DFT results

When tetragonal HfPt₅Au₂ in I4/mmm, No. 139 is calculated with r2SCAN, the Im ε_inter at ħω = 3 eV is 15 and the Im ε_inter at ħω = 5 eV is 9.1.
We ran r2SCAN on fluorite-type CoSi₂ in Fm3̄m, No. 225 and found that its Im ε_inter at ħω = 0.5 eV is 33, its Im ε_inter at ħω = 0.75 eV is 25, its Im ε_inter at ħω = 1 eV is 7.6, its Im ε_inter at ħω = 1.25 eV is 3.9, its Im ε_inter at ħω = 1.5 eV is 3.0 and its Im ε_inter at ħω = 2 eV is 3.4.
When tetragonal LaPdGaN in P4/nmm, No. 129 is calculated with r2SCAN, the Im ε_inter at ħω = 3 eV is 7.7 and the Im ε_inter at ħω = 5 eV is 7.2.
We ran r2SCAN on YSc3Mg4 in P4/mmm and found that its Im ε_inter at ħω = 0.5 eV is 36, its Im ε_inter at ħω = 0.75 eV is 22, its Im ε_inter at ħω = 1 eV is 16, its Im ε_inter at ħω = 1.25 eV is 19, its Im ε_inter at ħω = 1.5 eV is 21 and its Im ε_inter at ħω = 2 eV is 17.
When tetragonal CaAu₂Zn₄ in P4₂/mnm, No. 136 is calculated with r2SCAN, the Im ε_inter at ħω = 0.5 eV is 86, the Im ε_inter at ħω = 0.75 eV is 51, the Im ε_inter at ħω = 1 eV is 30, the Im ε_inter at ħω = 1.25 eV is 25, the Im ε_inter at ħω = 1.5 eV is 20 and the Im ε_inter at ħω = 2 eV is 20.
When tetragonal Sr₂NiO₃Cl in P4/nmm, No. 129 is calculated with r2SCAN+U, the Im ε_inter at ħω = 0.5 eV is 21, the Im ε_inter at ħω = 0.75 eV is 7.6, the Im ε_inter at ħω = 1 eV is 2.1, the Im ε_inter at ħω = 1.25 eV is 2.4, the Im ε_inter at ħω = 1.5 eV is 1.7 and the Im ε_inter at ħω = 2 eV is 0.96.
We ran r2SCAN on orthorhombic Ag₅Au₆Bi in Immm, No. 71 and found that its Im ε_inter at ħω = 0.5 eV is 125, its Im ε_inter at ħω = 0.75 eV is 91, its Im ε_inter at ħω = 1 eV is 55, its Im ε_inter at ħω = 1.25 eV is 34, its Im ε_inter at ħω = 1.5 eV is 22 and its Im ε_inter at ħω = 2 eV is 12.
We ran r2SCAN on tetragonal SrPt₂B₂C in I4/mmm, No. 139 and found that its Im ε_inter at ħω = 3 eV is 13 and its Im ε_inter at ħω = 5 eV is 4.9.